MoO(P$_{2}$O$_{7}$) (space group Pnma) | r2SCAN | E_above_hull 22 meV per atom | energy of cohesion 5.35 eV per atom | ρ 3.44 g/cc
HfIn$_{6}$ (space group Fm$\bar{3}$m) | HSE06 | atomic volume 25 A^3/atom
Li$_{8}$PtO$_{6}$ (space group R$\bar{3}$) | r2SCAN with spin–orbit coupling | spin-orbit-induced spin splitting in the valence band 0.00 meV | linear spin-splitting coefficient for holes 0.00 eV Å | SOC-induced conduction-band spin splitting 0.00 meV | spin-splitting coefficient α$_{CB}$ 0.00 eV Å
TlAgCd$_{2}$F$_{8}$ (space group Pmmm) | r2SCAN | interband threshold energy E$_{ib}$ 4.09 eV | solar absorptance at zero transmittance 93 % | VLT (10 nm film) 97 % | energy width ΔE of the hyperbolic window 0.02 eV | ⟨ε$_{2}$^inter⟩ (800–2500 nm) 0.30
AgMnCr4Se8 (space group F-43m) | r2SCAN | local magnetic moment on Ag -0.09 μB | local magnetic moment on Mn 4.16 μB | local magnetic moment on Cr 2.97 μB
Ag$_{4}$MnSe$_{4}$ (space group I$\bar{4}$2m) | r2SCAN | ρ 6.58 g/cc
HfPt$_{2}$Cu, thin film exposing the (100) face, film thickness ca. 8 Å, Miller indices {110} referred to the underlying tetragonal lattice | MS-B86bl | DOS within ~0.2 eV of E$_{F}$ 0.836 states/eV per atom
thortveitite-type scandium digermanate (space group C2/m), Ge$_{\mathrm{Sc}}$ | HSE06 (remark: The perfect crystal gains by a distortion that a defect or a carrier set off in another calculation, so it is probably unstable at 0 K, and these numbers are for the undistorted form) | (+1/-1) charge transition level above the VBM 4.04 eV | (+1/-1) charge transition level below the CBM 2.29 eV